First-principles data

Y4RhAg3 in P4/mmm by DFT-r2SCAN → free-carrier plasma frequency 4.88 eV, rms Fermi velocity ⟨v_F²⟩^(1/2) 5.64 ×10⁵ m/s, ρ·λ 12.5 ×10⁻¹⁶ Ω m², smallest principal plasma frequency 4.81 eV, maximum plasma frequency 4.91 eV, ρλ product along the best axis 11.9 ×10⁻¹⁶ Ω m²
LaZrFe2Ge2C in Cm by DFT-r2SCAN → free-carrier plasma frequency 1.81 eV, rms Fermi velocity ⟨v_F²⟩^(1/2) 2.29 ×10⁵ m/s, ρ·λ 37.6 ×10⁻¹⁶ Ω m², smallest principal plasma frequency 1.52 eV, maximum plasma frequency 2.02 eV, ρλ product along the best axis 33.1 ×10⁻¹⁶ Ω m²
ScMg2Pd in F-43m by DFT-r2SCAN → free-carrier plasma frequency 4.38 eV, rms Fermi velocity ⟨v_F²⟩^(1/2) 4.34 ×10⁵ m/s, ρ·λ 11.7 ×10⁻¹⁶ Ω m²
Ba3PdO in C2/c by r2SCAN+rVV10 → free-carrier plasma frequency 1.36 eV, rms Fermi velocity ⟨v_F²⟩^(1/2) 2.19 ×10⁵ m/s, ρ·λ 61.8 ×10⁻¹⁶ Ω m², smallest principal plasma frequency 0.93 eV, maximum plasma frequency 1.59 eV, ρλ product along the best axis 44.9 ×10⁻¹⁶ Ω m²
La2HfRh4As3 in P-4m2 by DFT-r2SCAN → free-carrier plasma frequency 1.84 eV, rms Fermi velocity ⟨v_F²⟩^(1/2) 2.07 ×10⁵ m/s, ρ·λ 33.8 ×10⁻¹⁶ Ω m², smallest principal plasma frequency 1.65 eV, maximum plasma frequency 1.93 eV, ρλ product along the best axis 30.0 ×10⁻¹⁶ Ω m²
LaPdSn4 in Cmcm by DFT-r2SCAN → free-carrier plasma frequency 4.42 eV, rms Fermi velocity ⟨v_F²⟩^(1/2) 6.46 ×10⁵ m/s, ρ·λ 17.3 ×10⁻¹⁶ Ω m², smallest principal plasma frequency 2.68 eV, maximum plasma frequency 5.17 eV, ρλ product along the best axis 13.3 ×10⁻¹⁶ Ω m²
YPdPtSi2 in P4/nmm by DFT-r2SCAN → free-carrier plasma frequency 5.01 eV, rms Fermi velocity ⟨v_F²⟩^(1/2) 6.22 ×10⁵ m/s, ρ·λ 12.7 ×10⁻¹⁶ Ω m², smallest principal plasma frequency 3.73 eV, maximum plasma frequency 5.54 eV, ρλ product along the best axis 10.6 ×10⁻¹⁶ Ω m²
AgMn3(BO3)4 in R32 by r2SCAN+U → free-carrier plasma frequency 0.99 eV, rms Fermi velocity ⟨v_F²⟩^(1/2) 1.89 ×10⁵ m/s, ρ·λ 98.5 ×10⁻¹⁶ Ω m², smallest principal plasma frequency 0.83 eV, maximum plasma frequency 1.25 eV, ρλ product along the best axis 60.9 ×10⁻¹⁶ Ω m²
ZrWGe in Pnma by DFT-r2SCAN → free-carrier plasma frequency 3.21 eV, rms Fermi velocity ⟨v_F²⟩^(1/2) 4.38 ×10⁵ m/s, ρ·λ 22.1 ×10⁻¹⁶ Ω m², smallest principal plasma frequency 2.71 eV, maximum plasma frequency 3.67 eV, ρλ product along the best axis 17.0 ×10⁻¹⁶ Ω m²
BaSrMg2Ge2 in P4mm by DFT-r2SCAN → free-carrier plasma frequency 0.93 eV, rms Fermi velocity ⟨v_F²⟩^(1/2) 4.19 ×10⁵ m/s, ρ·λ 251 ×10⁻¹⁶ Ω m², smallest principal plasma frequency 0.51 eV, maximum plasma frequency 1.08 eV, ρλ product along the best axis 192 ×10⁻¹⁶ Ω m²
Ca3NiZn2 in Pnma by DFT-r2SCAN → free-carrier plasma frequency 2.81 eV, rms Fermi velocity ⟨v_F²⟩^(1/2) 3.35 ×10⁵ m/s, ρ·λ 22.9 ×10⁻¹⁶ Ω m², smallest principal plasma frequency 2.25 eV, maximum plasma frequency 3.63 eV, ρλ product along the best axis 15.5 ×10⁻¹⁶ Ω m²
Pd25Ge9 in P-3 by DFT-r2SCAN → free-carrier plasma frequency 3.00 eV, rms Fermi velocity ⟨v_F²⟩^(1/2) 3.71 ×10⁵ m/s, ρ·λ 21.3 ×10⁻¹⁶ Ω m², smallest principal plasma frequency 2.49 eV, maximum plasma frequency 3.23 eV, ρλ product along the best axis 18.8 ×10⁻¹⁶ Ω m²
CrFeP2 in Pmn2_1 by DFT-r2SCAN → free-carrier plasma frequency 2.73 eV, rms Fermi velocity ⟨v_F²⟩^(1/2) 3.32 ×10⁵ m/s, ρ·λ 23.9 ×10⁻¹⁶ Ω m², smallest principal plasma frequency 1.95 eV, maximum plasma frequency 3.47 eV, ρλ product along the best axis 13.8 ×10⁻¹⁶ Ω m²
Ce2Ru2Al in Cmce by DFT-r2SCAN → free-carrier plasma frequency 2.17 eV, rms Fermi velocity ⟨v_F²⟩^(1/2) 1.78 ×10⁵ m/s, ρ·λ 20.1 ×10⁻¹⁶ Ω m², smallest principal plasma frequency 2.09 eV, maximum plasma frequency 2.32 eV, ρλ product along the best axis 19.4 ×10⁻¹⁶ Ω m²
Sr2Ag6P5 in I4/mmm by DFT-r2SCAN → free-carrier plasma frequency 2.92 eV, rms Fermi velocity ⟨v_F²⟩^(1/2) 5.94 ×10⁵ m/s, ρ·λ 35.8 ×10⁻¹⁶ Ω m², smallest principal plasma frequency 2.55 eV, maximum plasma frequency 3.09 eV, ρλ product along the best axis 32.6 ×10⁻¹⁶ Ω m²
RhPt6Al in P4/mmm by DFT-r2SCAN → free-carrier plasma frequency 5.05 eV, rms Fermi velocity ⟨v_F²⟩^(1/2) 3.63 ×10⁵ m/s, ρ·λ 8.38 ×10⁻¹⁶ Ω m², smallest principal plasma frequency 4.52 eV, maximum plasma frequency 5.29 eV, ρλ product along the best axis 7.78 ×10⁻¹⁶ Ω m²